* Ag₂TiV₂Se₆ (C2/m): r2SCAN with spin–orbit coupling theoretical limit of the magnetic energy product (BH)_max 8 kJ/m³, spin magnetization 0.20 T